Computed values

When triclinic Sn₂SiSF₆ (space group P1) is calculated with r²SCAN+rVV10, the calculated Kane energy of the transition across the least direct gap is 0.03 eV.
We ran PET-OMat-S (machine-learned potential) on orthorhombic NbSi₂CGe₂ (space group Imm2) and found that its lowest optical phonon at the zone centre (negative if imaginary) is 64.05 cm⁻¹.